Ni₄Si₄TiZr (P4/mmm, #123) | DFT-r2SCAN | mismatch between the occupied Ni d states and those of Pd: 0.30 eV